DFT results

Within r2SCAN+rVV10, FeB-type TiB is found to have a unit cell volume of 84.36 Å³, a number of formula units Z of 4 and a volume per atom of 10.54 Å³.
Within r2SCAN, CdGaON [Pca21] is found to have a unit cell volume of 214.7 Å³ and a number of atoms in the cell of 16.
ordered Mg0.25Zn0.75O [P-43m] was studied in MACE-MPA-0 (machine-learned potential), where its unit cell volume (8 atoms) equals 98.75 Å³.
Within r2SCAN+D3(BJ), AgVO3 [Fd-3m] is found to have a unit cell volume (80 atoms) of 949.7 Å³ and a volume per atom of 11.87 Å³.